DFT results

At the r2SCAN meta-GGA level, Pt3Au2Ga2 (R-3m, rhombohedral) shows a shear modulus of 25.1 GPa, a Young's modulus of 71.7 GPa, a Poisson ratio of 0.43, a density of 16 g/cm³, a hydrostatic bulk modulus of 158 GPa and a universal anisotropy index of 1.3.

According to r2SCAN meta-GGA, HoFe2Si2 (I4/mmm, tetragonal) has a shear modulus of 72.3 GPa, a Young's modulus of 184 GPa, a Poisson ratio of 0.27, a density of 7.18 g/cm³, a hydrostatic bulk modulus of 133 GPa and a universal anisotropy index of 0.56.

At the r2SCAN meta-GGA level, CaMgGa2Al (I-4m2, tetragonal) shows a shear modulus of 46.2 GPa, a Young's modulus of 110 GPa, a Poisson ratio of 0.19, a density of 3.67 g/cm³, a hydrostatic bulk modulus of 58.2 GPa and a universal anisotropy index of 0.08.

When Ba10Al3Ge7 (P63/mcm) is measured, the density is 4.77 g/cm³ (direct density measurement). According to r2SCAN meta-GGA, Ba10Al3Ge7 (P63/mcm) has a shear modulus of 18.4 GPa, a Young's modulus of 46.2 GPa, a Poisson ratio of 0.26, a density of 4.72 g/cm³, a hydrostatic bulk modulus of 31.3 GPa and a universal anisotropy index of 0.15.

According to r2SCAN meta-GGA, Ba2NbWN5 (Cmc21, orthorhombic) has a shear modulus of 36.4 GPa, a Young's modulus of 96.2 GPa, a Poisson ratio of 0.32, a density of 6.81 g/cm³, a hydrostatic bulk modulus of 88.0 GPa and a universal anisotropy index of 2.0.

At the r²SCAN+rVV10 level, Sc4PS2 (Cmcm, orthorhombic) shows a shear modulus of 51 GPa and a Young's modulus of 132 GPa.

At the r²SCAN+rVV10 level, SiAs2S4 (C2, monoclinic) shows a shear modulus of 9 GPa and a Young's modulus of 23 GPa.

According to DFT (PBEsol), Ti4Ag9C3 (P2/m, monoclinic) has a shear modulus of 58 GPa and a Young's modulus of 151 GPa.